formula & symmetry & system & method & result \\
\hline
teepleite (Na2BO4H4Cl) & - & 300 K & r2SCAN meta-GGA & 50% thermal conductivity accumulation frequency at 100 nm grain size 82 cm^-1 \\
hexagonal Rh3Sc3Ge2Si & P-62m & - & r2SCAN meta-GGA & electric field gradient V_zz at Sc 0.52 ×10²¹ V/m²; η_Q(Sc) 0.67; Sc quadrupolar coupling constant C_Q (absolute value) 2.78 MHz; highest nuclear quadrupole resonance frequency of scandium 0.568 MHz; electric field gradient V_zz at Rh 2.08 ×10²¹ V/m²; η_Q(Rh) 0.21 \\